H$_{2}$LiN (space group Fddd) / PET-OMAD-S (machine-learned potential) / unit cell volume (Z = 16): 495.5 Å³
K2LiAlP2 (space group Ibam) / PBEsol / unit cell volume (24 atoms): 541.1 Å³ / volume per atom: 22.55 Å³
F$_{3}$MgTl (space group Pm$\bar{3}$m) / PET-OMat-S (machine-learned potential) / unit cell volume (5 atoms): 71.23 Å³
LiAu3 (space group Pm-3m) / MACE-MPA-0 (machine-learned potential) / unit cell volume (4 atoms): 67.78 Å³ / volume per atom: 16.95 Å³
monoclinic thallium gallium selenide (space group C2/c) / r²SCAN+rVV10 / unit cell volume (64 atoms): 1773 Å³
AgBa$_{4}$ (space group Pm$\bar{3}$m) / WC / unit cell volume: 272.9 Å³ / number of atoms in the cell: 5 / volume per atom: 54.58 Å³
Fe4Pt3Pd (space group C2/m) / EAM (force field) / unit cell volume: 206.6 Å³ / number of formula units Z: 2
Al$_{2}$CaGe$_{2}$ (space group P$\bar{3}$m1) / r2SCAN / unit cell volume (5 atoms): 107.7 Å³
FeNiPd (space group I4mm) / PBEsol / unit cell volume (Z = 2): 73.34 Å³
Ag$_{3}$Mg$_{4}$ (space group I4/mmm) / r2SCAN / unit cell volume: 260.6 Å³ / number of atoms in the cell: 14
AlB$_{7}$N$_{8}$ (space group Imm2) / PBE+D3(BJ) / unit cell volume: 303.4 Å³ / number of formula units Z: 2
Ag2In (space group Cm) / PBE / unit cell volume (12 atoms): 236.7 Å³ / volume per atom: 19.73 Å³
Zr2TiS2Se4 (space group P-3m1) / rVV10 / unit cell volume (Z = 1): 213.9 Å³ / volume per atom: 23.76 Å³
Co$_{3}$Cu$_{2}$ (space group C2/m) / MEAM (force field) / unit cell volume: 115.6 Å³ / number of atoms in the cell: 10 / volume per atom: 11.56 Å³
S$_{2}$Se$_{2}$SnV (space group P2/m) / vdW-DF-C09 / unit cell volume (Z = 1): 128.5 Å³
Ag2BeSnS4 (space group I-42m) / r2SCAN / unit cell volume (16 atoms): 338.4 Å³
Al$_{4}$CoRh (space group R$\bar{3}$m) / PET-OMat-S (machine-learned potential) / unit cell volume (hexagonal axes, Z = 3): 288.0 Å³ / volume per atom: 16.00 Å³
Cs4HClF2 (space group P2/m) / r²SCAN+rVV10 / unit cell volume (Z = 1): 249.8 Å³
BaCd3O4 (space group Pm-3m) / MACE-MPA-0 (machine-learned potential) / unit cell volume: 126.8 Å³ / number of atoms in the cell: 8
FePt8 (space group I4/mmm) / SOGGA / unit cell volume (Z = 2): 261.5 Å³
AlB$_{8}$NbTi$_{2}$ (space group P6/mmm) / r2SCAN / unit cell volume (Z = 1): 104.4 Å³
AlISe (space group C2/m) / r²SCAN+D3(BJ) / unit cell volume (Z = 4): 387.9 Å³
anti-CdCl2-type yttrium hypocarbide / r²SCAN+D4 / unit cell volume (hexagonal axes, Z = 3): 206.9 Å³
AlGa$_{2}$InSe$_{6}$ (space group Cm) / rMS-RPBEl / unit cell volume: 489.7 Å³ / number of formula units Z: 2